Calculated properties

compound; symmetry; method; remark; total magnetic moment [μB per formula unit]
tin monoselenide; Pnnm; HSE; -; 0.00
Ga5Al3GeO14; C2/m; r²SCAN; -; 0.00
Ho3Hg; P63/mmc; r²SCAN; "4f moments left out; the magnetic order is undecided"; 1.0
Li2NiAt6; P-31m; r²SCAN; -; 0.00
MoNi4; R-3m; GGA-PBEsol; another spin order may be lower; 1.62
triiron boride; Cmcm; GGA-PBE; -; 5.90
BaZnP2O7; P-1; r2SCAN+rVV10; -; 0.00
Mg2Mn(PO4)2; P21/c; r2SCAN+U; -; 0.00
LiPdH2; I41/amd; r²SCAN; -; 0.00
CaGa2I6; R3; r2SCAN+rVV10; -; 0.00
Al(CO3)F; P-62c; r²SCAN; -; 0.00
CoMn2F6; P-31m; r²SCAN; -; 0.00
Rh3Ga; Fm-3m; LAK; another spin order may be lower; 2.68
FeNi; Pm-3m; LDA; -; 3.31
BaAg2MnV2O8; P-3; r2SCAN+U; the magnetic order is undecided; 5.00
Na5Pu3O12; P-6; r²SCAN; the magnetic order is undecided; 5.0
NaFeSe2; I-42d; r²SCAN; -; 0.00
Li2CoFe3O8; P2/c; r²SCAN; -; 1.00
CsAu3; P63/mmc; GGA-PBEsol; -; 0.00
MgZnBeO3; P1; r²SCAN; -; 0.00
TiTeSe; P3m1; r2SCAN+D4; -; 0.00
LiB22N22; C2/m; r2SCAN+D4; the magnetic order is undecided; 1.00
ZrTaGa4; C2/m; r²SCAN; -; 0.00
Li2BaCu; P-6m2; r²SCAN; -; 0.10